Q: What does harmonic phonons in HSE06 (as a correction to r2SCAN's) give for Al2Si2O7 (C2/c)?
A: The average vibrational frequency calculated with the HSE06 hybrid functional is 540 cm⁻¹, the vibrational zero-point energy (ZPE) with the HSE06 hybrid functional is 100.3 meV/atom, the wavenumber of the softest cell-doubling phonon with the HSE06 hybrid functional (negative when imaginary) is 97 cm⁻¹, the maximum phonon frequency (HSE06) is 1187 cm⁻¹, the HSE06 rms displacement of O along one axis at 0 K is 0.0534 Å and the HSE06 mean force constant of O is 371 N/m.

Q: What does harmonic phonons in HSE06 (as a correction to r2SCAN's) give for Lu2Mo4O15 (P2_1/c)?
A: The average vibrational frequency calculated with the HSE06 hybrid functional is 388 cm⁻¹, the vibrational zero-point energy (ZPE) with the HSE06 hybrid functional is 72.1 meV/atom, the wavenumber of the softest cell-doubling phonon with the HSE06 hybrid functional (negative when imaginary) is 36 cm⁻¹, the maximum phonon frequency (HSE06) is 1028 cm⁻¹, the HSE06 rms displacement of O along one axis at 0 K is 0.0652 Å and the HSE06 mean force constant of O is 278 N/m.